Simulation summary

Within r²SCAN, Li5YO4 (C2/m) is found to have an average distance from the Y site to its 4 nearest neighbors of 2.171 Å.